We ran r2SCAN on Sr$_2$Fe$_2$As$_3$P in #6 and found that its conventional cell volume is 349.0 Å³, its number of atoms in the cell is 16 and its volume per atom is 21.81 Å³.
We ran r2SCAN+rVV10 on Sr$_2$AgO$_2$Br in #166 and found that its conventional cell volume (hexagonal axes, Z = 3) is 410.4 Å³.
We ran r2SCAN on BeAlAsTe in #156 and found that its conventional cell volume is 91.52 Å³ and its number of formula units Z is 1.
We ran HSE06+D3 on La$_4$HF$_3$Cl$_8$ in #44 and found that its conventional cell volume is 774.7 Å³ and its number of atoms in the cell is 32.
When C$_{18}$H$_{10}$Br$_2$N$_2$O$_2$S in #15 is calculated with r2SCAN+rVV10, the conventional cell volume (140 atoms) is 1567 Å³.
When Cu$_4$In$_4$TeSe$_3$S$_4$ in #1 is calculated with vdW-DF2, the conventional cell volume is 426.3 Å³ and the number of formula units Z is 1.
When WRh5 in Amm2 is calculated with r2SCAN+SOC, the conventional cell volume is 168.2 Å³, the number of formula units Z is 2 and the volume per atom is 14.01 Å³.
We ran r2SCAN on DyAu2Al2 intermetallic in #129 and found that its conventional cell volume (Z = 2) is 193.6 Å³ and its volume per atom is 19.36 Å³.
We ran HSE06 on strontium mercury sulfide (SrHgS$_2$) in #166 and found that its conventional cell volume (hexagonal axes, Z = 3) is 410.3 Å³.
We ran r2SCAN+rVV10 on mercury gallium bromide (HgGa$_2$Br$_8$) in #15 and found that its conventional cell volume (Z = 4) is 1373 Å³.
We ran PET-OMat-S (machine-learned potential) on Al$_2$STe$_2$ in #44 and found that its conventional cell volume (10 atoms) is 304.3 Å³ and its volume per atom is 30.43 Å³.
When barium gallium niobium oxide (Ba$_3$Ga$_2$NbO$_9$) in #164 is calculated with r2SCAN, the conventional cell volume (15 atoms) is 195.6 Å³ and the volume per atom is 13.04 Å³.
We ran r2SCAN on PtZnSn in F-43m and found that its conventional cell volume (12 atoms) is 234.2 Å³.
We ran PBEsol on SiCN$_2$ in #31 and found that its conventional cell volume (8 atoms) is 71.43 Å³.
We ran LAK on Na$_2$Zn$_3$(SeO$_3$)$_4$ in #15 and found that its conventional cell volume is 1208 Å³, its number of formula units Z is 4 and its volume per atom is 14.38 Å³.
We ran BEEF-vdW on Cu2SnS3 in Imm2 and found that its conventional cell volume is 253.3 Å³ and its number of formula units Z is 2.